formula & space group & theory & plasma frequency [eV] & vF,rms [×10⁵ m/s] & resistivity–mean free path product (ρλ) [×10⁻¹⁶ Ω m²] & minimum unscreened plasma frequency [eV] & maximum plasma frequency [eV] & ρ0λ along the best axis [×10⁻¹⁶ Ω m²] \\
\hline
intermetallic HfIrPt₂ & P4/mmm & DFT-r2SCAN & 4.58 & 4.41 & 11.8 & 4.34 & 5.02 & 9.32 \\
strontium chromium cobalt phosphide (SrCrCoP₂) & I4̄m2 & DFT-r2SCAN & 2.57 & 3.35 & 26.9 & 2.09 & 2.78 & 24.5 \\